First-principles data

According to RPA, on RPBE's structures, a (10-14) slab of C₂NdPa [R-3m] (sites: 1) has an E_ads(N) from the RPA of -0.94 eV.